G0W0@r2SCAN gives In₃Te₄ (space group R3̄m) a G0W0/r2SCAN relative band narrowing at E_F of -4 %, an occupied quasiparticle bandwidth from one-shot GW on r2SCAN of 6.89 eV and a G0W0 quasiparticle weight at the Fermi level (r2SCAN starting point) of 0.713.
G0W0@r2SCAN predicts that InSn2S4 (space group Cmmm) has a G0W0/r2SCAN relative band narrowing at E_F of -6 %, an occupied quasiparticle bandwidth from one-shot GW on r2SCAN of 9.01 eV and a G0W0 quasiparticle weight at the Fermi level (r2SCAN starting point) of 0.71.